formula	space group	theory	ρλ product along the least favorable axis [×10⁻¹⁶ Ω m²]
Ni₃Si₂	Pnma	r²SCAN	18.8